First-principles data

[r2SCAN+rVV10] Cl₅HfHg₂ (space group P1̄, no. 2): volume of the conventional unit cell (Z = 1) = 223.0 Å³
[DFT-r2SCAN] N₃ScZn₃ (space group R3m, no. 160): unit cell volume (hexagonal axes) = 239.0 Å³, number of atoms in the cell = 21
[MACE-MPA-0 (machine-learned potential)] Cu₂O₄SnZn (space group P3̄m1, no. 164): cell volume V (Z = 1) = 109.7 Å³
[BEEF-vdW] AuInSn (space group P2/m, no. 10): unit cell volume (6 atoms) = 152.5 Å³, volume per atom = 25.42 Å³
[DFT-r2SCAN] AsGe₂P₃Zn₂ (space group C2, no. 5): unit-cell volume = 328.5 Å³, number of formula units Z = 2
[DFT-r2SCAN] Co21Sn2B6 (space group Fm-3m): unit-cell volume = 1162 Å³, number of formula units Z = 4, volume per atom = 10.02 Å³
[MACE-MPA-0 (machine-learned potential)] Hf2ZrO (space group Cc): cell volume (Z = 4) = 280.5 Å³
[DFT-PBEsol] Zr4WMn5 (space group P4/mmm): cell volume V (Z = 1) = 149.8 Å³
[PET-OMAD-S (machine-learned potential)] I₄In₂Se (space group I4/mmm, no. 139): cell volume (Z = 2) = 523.0 Å³, volume per atom = 37.36 Å³
[r2SCAN+rVV10] Ca3C16IBr (space group R3m): unit cell volume (hexagonal axes) = 871.9 Å³, number of formula units Z = 3
[r2SCAN+rVV10] Cl₇ScZr₂ (space group P312, no. 149): unit-cell volume (Z = 2) = 491.0 Å³
[r2SCAN+U+rVV10] RbMnZrF7 (space group C2/m): unit cell volume (Z = 4) = 592.4 Å³